Calculated properties

When LaGaSe2 (Pm) (temperature: 600, bands: hse06, doping: 19) is calculated with Boltzmann transport at a constant relaxation time (r²SCAN's bands fitted to HSE06's, with spin-orbit coupling), the CRTA Seebeck coefficient α at n_h = 10¹⁹ cm⁻³ and T = 600 K is 312 uV/K, the hole inertial (conductivity) effective mass at 600 K for p = 10¹⁹ cm⁻³ is 0.42 m₀, the complexity factor at 600 K under 10¹⁹ cm⁻³ hole doping is 1.5, the power factor S²σ at optimal hole doping at 600 K for a relaxation time of 10 fs is 19.5 μW/(cm K²), the p-type PF_max (best axis, 600 K, τ = 10 fs) is 28.5 μW/(cm K²) and the peak σS² along the most favourable axis relative to σS² along the least favourable axis at equal p-type doping (600 K) is 2.6.